barium tellurite in R3m, #160; optB86b-vdW; unit-cell volume (hexagonal axes, 15 atoms): 255.0 Å³
nickel aluminate in Cm, #8; r2SCAN+U; unit cell volume: 1044 Å³; number of atoms in the cell: 112
aluminum arsenate in P-421m, #113; r²SCAN; unit-cell volume: 107.4 Å³; number of atoms in the cell: 12; volume per atom: 8.950 Å³
Rb2MnPdF6 in P4/mmm, #123; r2SCAN+U; conventional cell volume (Z = 1): 155.2 Å³
barium aluminum niobate in R-3m, #166; r²SCAN; cell volume V (hexagonal axes): 806.4 Å³; number of atoms in the cell: 60; volume per atom: 13.44 Å³
Y2Cu2O5 in Pmmn, #59; r2SCAN+U; unit-cell volume (Z = 2): 249.7 Å³
Ca5PdCd2 in Fmmm, #69; r²SCAN; unit-cell volume: 1937 Å³; number of formula units Z: 8
LuOsH6 in R-3m, #166; r²SCAN; unit cell volume (hexagonal axes): 194.9 Å³; number of formula units Z: 3
KYCu2As2 in P-3m1; r²SCAN; volume of the conventional unit cell: 130.4 Å³; number of atoms in the cell: 6
Ga4AlPAs4 in Imm2, #44; r²SCAN; unit cell volume: 445.1 Å³; number of formula units Z: 2
SrAuBiSe3 in P21/m; PET-MAD-S 1.6+D3(BJ) (machine-learned potential); cell volume V: 312.1 Å³; number of atoms in the cell: 12
Au9AgIn2 in P4/mmm, #123; SevenNet-0 (machine-learned potential); unit cell volume: 224.7 Å³; number of atoms in the cell: 12
Zn3Ga4Ge6N14 in P3, #143; r²SCAN; unit cell volume (27 atoms): 314.6 Å³
Au5Cu3 in I4mm, #107; HSE03; volume of the unit cell (Z = 2): 250.0 Å³
NbRuCoPt in Pmmm; PBEsol; unit cell volume (Z = 1): 54.80 Å³
TiO2 in Pnma; r²SCAN; unit cell volume (Z = 4): 200.4 Å³